CaY4O6 [Cmcm], (130) surface
functional: DFT-r2SCAN
adsorption energy of whole CH4 in r2SCAN: -0.20 eV